{"compound": "rhombohedral Pb₃HgSe₄", "space_group": "R3̄m", "method": "PET-OMat-S (machine-learned potential)", "volume of the unit cell (hexagonal axes, 24 atoms) [Å³]": 685.6}
{"compound": "cubic Na₄H₃F", "space_group": "Pm3̄m", "method": "PET-OMat-S (machine-learned potential)", "volume of the conventional unit cell (8 atoms) [Å³]": 109.7}